DFT results

| crystal | space group | method | result |
|---|---|---|---|
| Ru2PtAl3 | Cmmm, #65 | GGA-PBEsol | volume of the unit cell (Z = 2) 160.7 Å³ |
| ScAu2 | I4/mmm, #139 | r²SCAN | unit cell volume 109.8 Å³; number of atoms in the cell 6 |